Within r²SCAN+rVV10, (KrF2)2·HF (Cm, monoclinic) is found to have a total spin moment of 0.00 μB/formula unit.
Co2 Ga2 Hf1 Ir2 Mn1 (P-4m2, tetragonal) was studied in mBEEF, where its total spin moment equals 5.12 μB/formula unit.
Within DFT (r2SCAN), MgBeAl3B7 (P-6m2) is found to have a total spin moment of 0.00 μB/formula unit.
Within DFT (PBE), MgMn2Ti2O8 (P-1) is found to have a total spin moment of 0.00 μB/formula unit.
Cu1 F2 Hf1 (I-4, tetragonal) was studied in DFT (r2SCAN) (remark: the magnetic order is undecided), where its total spin moment equals 0.19 μB/formula unit.
Bi2 O12 Pb1 Si3 Sr2 (P-1, triclinic) was studied in DFT (r2SCAN), where its total spin moment equals 0.00 μB/formula unit.
Within r²SCAN+U, Fe2 H3 Mo2 O10 (P-1, triclinic) is found to have a total spin moment of 0.00 μB/formula unit.
Mg1 O5 Si2 (P2/c, monoclinic) was studied in DFT (r2SCAN), where its total spin moment equals 0.00 μB/formula unit.
As1 K1 Sn1 (P6_3mc, hexagonal) was studied in HSE06+D3, where its total spin moment equals 0.00 μB/formula unit.
Within DFT (PBEsol), O9 Sr2 V5 (P4/mmm, tetragonal) is found to have a total spin moment of 0.00 μB/formula unit.
B5 C2 (C2/c, monoclinic) was studied in r²SCAN+rVV10, where its total spin moment equals 0.00 μB/formula unit.
Within DFT (r2SCAN), Eu2 Hf1 P4 Zr1 (P2/m, monoclinic) (remark: not the ground state) is found to have a total spin moment of 13.60 μB/formula unit.
Within r²SCANh, Ga1 La1 Te2 (Cmcm, orthorhombic) is found to have a total spin moment of 0.00 μB/formula unit.
Within DFT (PBE), La3V4O12 (Pmm2) is found to have a total spin moment of 0.10 μB/formula unit.
Bi2 Sn3 Te6 (R-3m, rhombohedral) was studied in DFT (r2SCAN), where its total spin moment equals 0.00 μB/formula unit.
Al1 Au2 Ca1 Ga1 (P4/nmm, tetragonal) was studied in DFT (r2SCAN), where its total spin moment equals 0.00 μB/formula unit.